Compound & Space group & System & Functional & Remark & Result \\
\hline
Ca1 Se4 Sr3 & P4/mmm & electron carriers & HSE06 + SOC & - & Seebeck coefficient at room temperature and a carrier concentration of 1e+18 cm⁻³ -487 μV/K; Seebeck coefficient at room temperature and a carrier concentration of 1e+19 cm⁻³ -292 μV/K; Seebeck coefficient at room temperature and a carrier concentration of 1e+20 cm⁻³ -119 μV/K; Seebeck coefficient at room temperature and a carrier concentration of 1e+21 cm⁻³ -28 μV/K \\
AgBF4 & Pnma & electrons & HSE06 + SOC & - & Seebeck coefficient at room temperature and a carrier concentration of 1e+18 cm⁻³ -432 μV/K; Seebeck coefficient at room temperature and a carrier concentration of 1e+19 cm⁻³ -239 μV/K; Seebeck coefficient at room temperature and a carrier concentration of 1e+20 cm⁻³ -83 μV/K \\
Mg3WN3 & Cmcm & electrons & r²SCAN + SOC & The undoped crystal's own electrons and holes change the coefficient by 10 μV/K or more up to 10²⁰ per cm³ at 300 K, up to 10²⁰ at 600 K and up to 10²¹ at 900 K, and the second set's often at heavier doping and lower temperature too. Those values, of which some even have their sign reversed, hang on the overlap, and on giving electrons and holes the same relaxation time. r2SCAN can close a real gap & Seebeck coefficient at room temperature and a carrier concentration of 1e+18 cm⁻³ 2 μV/K; Seebeck coefficient at room temperature and a carrier concentration of 1e+19 cm⁻³ 2 μV/K; Seebeck coefficient at room temperature and a carrier concentration of 1e+20 cm⁻³ -2 μV/K; Seebeck coefficient at room temperature and a carrier concentration of 1e+21 cm⁻³ 4 μV/K \\
CuPt-ordered GaAlAs$_{2}$ & R3m & hole-type charge carriers & HSE06 + SOC & - & Seebeck coefficient at room temperature and a carrier concentration of 1e+18 cm⁻³ 455 μV/K; Seebeck coefficient at room temperature and a carrier concentration of 1e+19 cm⁻³ 264 μV/K; Seebeck coefficient at room temperature and a carrier concentration of 1e+20 cm⁻³ 111 μV/K; Seebeck coefficient at room temperature and a carrier concentration of 1e+21 cm⁻³ 42 μV/K \\
Cu1 Sb1 Sr1 & P6$_{3}$/mmc & hole-type charge carriers & r²SCAN + SOC & The undoped crystal's own electrons and holes change the coefficient by 10 μV/K or more up to 10¹⁹ per cm³ at 300 K, up to 10¹⁹ at 600 K and up to 10²⁰ at 900 K, and the second set's often at heavier doping and lower temperature too. Those values hang on the overlap, and on giving electrons and holes the same relaxation time. r2SCAN can close a real gap. HSE06 gives these bands a gap of 0.23 eV & Seebeck coefficient at room temperature and a carrier concentration of 1e+19 cm⁻³ 27 μV/K; Seebeck coefficient at room temperature and a carrier concentration of 1e+20 cm⁻³ 45 μV/K \\
CaCuBi & P63/mmc & electrons & r²SCAN + SOC & The undoped crystal's own electrons and holes change the coefficient by 10 μV/K or more up to 10²⁰ per cm³ at 300 K, up to 10²¹ at 600 K and up to 10²¹ at 900 K, and the second set's often at heavier doping and lower temperature too. Those values hang on the overlap, and on giving electrons and holes the same relaxation time. r2SCAN can close a real gap & Seebeck coefficient at room temperature and a carrier concentration of 1e+18 cm⁻³ -40 μV/K; Seebeck coefficient at room temperature and a carrier concentration of 1e+19 cm⁻³ -41 μV/K; Seebeck coefficient at room temperature and a carrier concentration of 1e+20 cm⁻³ -47 μV/K; Seebeck coefficient at room temperature and a carrier concentration of 1e+21 cm⁻³ -43 μV/K \\
Mg1 Se1 Te1 Zn1 & R3m & electron carriers & r²SCAN + SOC & - & Seebeck coefficient at room temperature and a carrier concentration of 1e+18 cm⁻³ -260 μV/K; Seebeck coefficient at room temperature and a carrier concentration of 1e+19 cm⁻³ -98 μV/K; Seebeck coefficient at room temperature and a carrier concentration of 1e+20 cm⁻³ -57 μV/K \\
K1 Mo3 S3 & P6$_{3}$/m & hole-type charge carriers & r²SCAN + SOC & The undoped crystal's own electrons and holes change the coefficient by 10 μV/K or more up to 10²⁰ per cm³ at 300 K, up to 10²⁰ at 600 K and up to 10²⁰ at 900 K, and the second set's often at heavier doping and lower temperature too. Those values, of which some even have their sign reversed, hang on the overlap, and on giving electrons and holes the same relaxation time. r2SCAN can close a real gap. HSE06 gives these bands no gap & Seebeck coefficient at room temperature and a carrier concentration of 1e+18 cm⁻³ 0 μV/K; Seebeck coefficient at room temperature and a carrier concentration of 1e+19 cm⁻³ 5 μV/K \\